According to HSE06 hybrid DFT, CoB2F8 (space group #15) has a high-frequency dielectric constant ε∞ of 1.91, a refractive index of 1.38, a linear birefringence of 0.047, an electronic zero-frequency reflectivity R(0) of 0.026 and a clamped-ion polarisability of 6.91 Å³ per formula unit.

According to r2SCAN meta-GGA, FeAuZn intermetallic (space group #129) has a plasma frequency of 5.30 eV, an rms band velocity at the Fermi level of 6.57 ×10⁵ m/s, a product of resistivity and mean free path of 13.0 ×10⁻¹⁶ Ω m², a lowest plasma frequency ωp of 2.38 eV, a largest principal value of ωp of 6.26 eV and a figure of merit ρλ along the optimal transport axis of 9.50 ×10⁻¹⁶ Ω m².

At the r2SCAN meta-GGA level, MnPd6Cu2 (space group C2/m) shows a number of 3d electrons per manganese atom in filled states of 5.4, a centre of gravity of the occupied Mn 3d states with respect to the Fermi energy of -2.84 eV, a number of 4d electrons per palladium atom in filled states of 9.4, a centre of gravity of the occupied Pd 4d states with respect to the Fermi energy of -2.61 eV, a number of 3d electrons per copper atom in filled states of 9.8 and a centre of gravity of the occupied Cu 3d states with respect to the Fermi energy of -2.09 eV.

At the r2SCAN with HSE06 band edges level, a film of Al on BAs(110) (remark: this method failed a lab check: a barrier's change between two contacts on one III–V crystal; this method failed a lab check: a barrier's change between two nitrides or other such compounds on Si or Ge) shows an n-type Schottky barrier height of 1.57 eV and a p-type Schottky barrier height of 0.20 eV.

According to r2SCAN meta-GGA, calcium manganese arsenide (Ca2MnAs2) (space group #36) (T/K = 600) has a third- to second-order force ratio F3/F2 in percent at classical thermal displacements of 26, a percent 4-phonon contribution to τ⁻¹ of heat-carrying phonons of 10 and a coherences' conductivity κC as a percentage of total lattice thermal conductivity of 13.

According to r2SCAN meta-GGA, La2Ru2In intermetallic (space group #15) has an elastic tensor component C44 of 32.9 GPa, an elastic tensor component C55 of 32.3 GPa, an elastic tensor component C66 of 32.6 GPa, an elastic tensor component C15 of -6.7 GPa, an elastic tensor component C25 of 7.4 GPa and an elastic tensor component C35 of 3.6 GPa.

According to r2SCAN+U, calcium nickel oxide (Ca6Ni5O15) (space group #4) (T/K = 300) has a grain-interior phonon thermal conductivity parallel to a at 100 nm grain size of 3.0 W/mK, a lattice thermal conductivity along the b axis within a single 100 nm grain of 2.0 W/mK and a lattice thermal conductivity along the c axis within a single 100 nm grain of 3.6 W/mK.

At the HSE06 hybrid DFT level, rubidium telluride (Rb2Te) (space group #129) shows an E_f of -1.1 eV per atom.

According to HSE06 hybrid DFT, an aluminum-on-indium substitution in Sr2Au4InSn3 intermetallic (space group #115) (1 of 4 replaced) has a N(E) within ~0.4 eV of EF of 0.339 states/eV per atom.

According to r2SCAN meta-GGA, Zr substituting for Mg in antifluorite Mg2Ge (space group Fm-3m) (1 in 16) (remark: doubtful: the moment doesn't fit the electron count, so bands are partly filled on this k-mesh) has a total magnetization of the cell of 1.63 μ_B and a maximum local spin moment of 0.598 μ_B.

At the HSE06 hybrid DFT level, NaBaHfSbO6 (space group P42/mmc) shows a net spin moment of 0.0 μB per atom.

According to r2SCAN meta-GGA, Zr6AlN (space group R-3) has a real part of the dielectric constant at a wavelength of 633 nm of 0.14 and an imaginary part of the dielectric function at 633 nm of 21.